Computed values

Task: estimate the r2SCAN result for IrTl2F6 (I4/mmm).
Answer: energy above the hull (EAH) 13 meV atom⁻¹, E_coh 3.73 eV per atom, density ρ 7.54 g/cm³ and spin-orbit-corrected formation energy per atom -1.860 eV per atom

Q: What does HSE06 give for PaRb3Ge2O8 (P-3m1)?
A: The computed smallest direct gap is 4.53 eV, the computed SOC-corrected band gap is 4.40 eV and the computed minimum vertical band gap in the presence of SOC is 4.41 eV.

Q: What does derived from a search for surface states (r2SCAN+rVV10) give for ordered MgSn0.5Si0.5As2 (I-4) (remark: may differ on a face or cut of like energy)?
A: The surface-to-bulk band gap ratio (semilocal DFT) is 65 %.

Q: What does r2SCAN give for CsCl-type AuLu?
A: The N(E_F) is 0.45 per eV per atom.